Within DFT-r2SCAN, Nb1 P1 in R3m (on the lattice of ZrP) is found to have a ρλ perpendicular to the c-axis of 11.09 10⁻¹⁶ Ω m² and a ρλ along the c-axis of 7.832 10⁻¹⁶ Ω m².
Within DFT-r2SCAN, C1 Cd1 Hf2 in R3m (on the lattice of Hf2CSn) is found to have a ρλ perpendicular to the c-axis of 12.47 10⁻¹⁶ Ω m² and a ρλ along the c-axis of 29.72 10⁻¹⁶ Ω m².